Simulation summary

Formula	Space group	System	Theory	Remark	Result
ZrCd2F8	I-42m, no. 121	-	r2SCAN meta-GGA	-	hole mass (in the ab plane) 3.0 m_e; hole mass (along c) 4.9 m_e
ScOBr	Pmmn, no. 59	-	DFT-LDA	doubtful	hole mass (harmonic mean over directions) 0.685 m_e
ReOBr4	I4/m, no. 87	-	r2SCAN+rVV10	-	quadrupole coupling size (O) 0.729 MHz; highest NQR line (O) 0.219 MHz; field gradient Vzz (Br) 28.6 ×10²¹ V/m²; field gradient's asymmetry (Br) 0.82; quadrupole coupling size (Br) 214 MHz; highest NQR line (Br) 118 MHz
GaN5O14(31-2) slab	C2, no. 5	-	r2SCAN+rVV10	may be polar	surface energy 0.2 J/m2
SrMn2P2O8	R-3, no. 148	-	r2SCAN+U	-	mean Bader charge (Sr) 1.72 e; mean Bader charge (Mn) 1.57 e; mean Bader charge (P) 3.85 e; mean Bader charge (O) -1.57 e
BiZrHf	P4/nmm, no. 129	-	r2SCAN meta-GGA	-	plasma frequency 3.89 eV; rms Fermi velocity 4.44 ×10⁵ m/s; resistivity times mean free path 16.5 ×10⁻¹⁶ Ω m²; lowest plasma frequency 2.38 eV; highest plasma frequency 4.46 eV; resistivity times mean free path along best axis 13.2 ×10⁻¹⁶ Ω m²
V3O7P	R3m, no. 160	-	r2SCAN+U	has imaginary modes	most imaginary phonon frequency -60 cm-1; highest phonon frequency 1148 cm-1; highest longitudinal phonon frequency at gamma 1148 cm-1
MnTlOSe	P4/nmm, no. 129	-	DFT-LDA	-	magnetic moment 0.9 μB/atom
MoBaF6	-	film with its surfaces parallel to the (11-20) planes, thickness ≈ 11 Å, indices referred to the ordered cell, H substituted for the outermost F	HISS	-	magnetic moment 0.2 μB/atom
FrP7	Pbcm, no. 57	-	r2SCAN+rVV10	-	energy above hull 0.0 meV/atom; density 3.40 g/cm³; formation energy with spin-orbit coupling -0.243 eV/atom
double perovskite NbYSr2O6(11-1) slab	-	-	r2SCAN+rVV10	-	surface energy 1.3 J/m2
Ru6ZnAl5	Immm	-	r2SCAN meta-GGA	-	unscreened plasma energy of free electrons 6.17 eV; least unscreened plasma energy over polarisations 5.79 eV; lowest plasmon 20.77 eV; plasmonic quality −ε1/ε2 at 633 nm 1.9; sunlight absorbed by an opaque piece 29 %; daylight through a 10 nm film 63 %
Y2SbS	R-3m, no. 166	-	r2SCAN+rVV10	-	reflectance (450 nm) 34 %; reflectance (550 nm) 27 %; reflectance (633 nm) 29 %; reflectance (650 nm) 30 %
W5Si3(110) (I4/mcm)/AgInSe2(110) (I-42d)	-	-	r2SCAN+rVV10	this method failed a lab check: work of separation	work of separation 2.12 J/m²
MnCaSr3O6	R-3c, no. 167	-	r2SCAN+U	-	rms displacement along one axis at 298 K (Sr) 0.074 Å; rms displacement along one axis at 298 K (Ca) 0.071 Å; rms displacement along one axis at 298 K (Mn) 0.058 Å; rms displacement along one axis at 298 K (O) 0.078 Å
C8H9CoNO6	P-1	(010) surface, ending in N over H, from the bulk band edges	r2SCAN+rVV10	-	surface electron affinity 3.7 eV